Simulation summary

| formula | symmetry | case | method | longitudinal speed of sound in a polycrystal [km/s] | transverse speed of sound in a polycrystal [km/s] | elastic Debye temperature [K] |
|---|---|---|---|---|---|---|
| L12 AgCu3 | Pm-3m | on the lattice of PdCu3 | HSE12s | 4.617 | 2.246 | 320.4 |
| NaAuTe | F-43m, No. 216 | - | PET-MAD-S 1.6 (machine-learned potential) | 2.938 | 1.572 | 179.0 |
| Cs2SrCdCl6 | Fm-3m, No. 225 | - | PET-MAD-S 1.6+D3(BJ) (machine-learned potential) | 3.643 | 1.937 | 203.4 |